Computed values

At the r²SCAN level, monoclinic Ni2GaAs [#14] shows a main component Vzz of the EFG tensor at Ga of 5.72 ×10²¹ V/m², an asymmetry parameter of the electric field gradient at Ga of 0.51, a Ga quadrupolar coupling magnitude of 23.6 MHz, a highest Ga NQR frequency of 12.3 MHz, a main component Vzz of the EFG tensor at As of -7.46 ×10²¹ V/m² and an asymmetry parameter of the electric field gradient at As of 0.41.